DFT results

DFT-LDA predicts that cubic ScSe (space group Fm$\bar{3}$m) (on the lattice of LaSe) has a D(E) averaged from about 0.2 eV below to about 0.2 eV above E$_F$ of 1.039 states/eV per atom and an average Fermi velocity of 4.200 10⁵ m/s.

r2SCAN meta-GGA gives hexagonal SrZn$_5$ (space group P6/mmm) a D(E) averaged from about 0.2 eV below to about 0.2 eV above E$_F$ of 0.352 states/eV per atom, a free-carrier plasma energy averaged over all directions of 6.014 eV, a Drude plasma frequency for light polarized in the basal plane of 5.644 eV, a free-carrier plasma energy in the c direction of 6.693 eV, a bulk resistivity × MFP, directional mean of 12.50 10⁻¹⁶ Ω m² and an in-plane ρ$_0$ × λ (⊥ c) of 13.36 10⁻¹⁶ Ω m².

r2SCAN meta-GGA predicts that AgSb (space group P-6m2) has a D(E) averaged from about 0.2 eV below to about 0.2 eV above E$_F$ of 0.398 states/eV per atom, an average Fermi velocity of 11.60 10⁵ m/s, a free-carrier plasma energy averaged over all directions of 8.281 eV, a Drude plasma frequency for light polarized in the basal plane of 9.030 eV, a free-carrier plasma energy in the c direction of 6.530 eV and a bulk resistivity × MFP, directional mean of 9.015 10⁻¹⁶ Ω m².

PW91 gives α-Zr (+2.4% uniaxial strain along [11-20]) a D(E) averaged from about 0.2 eV below to about 0.2 eV above E$_F$ of 1.056 states/eV per atom, an energy difference ΔE with respect to the unstrained lattice of 3.473 meV/atom and a σ (uniaxial, tension positive) of 1.799 GPa.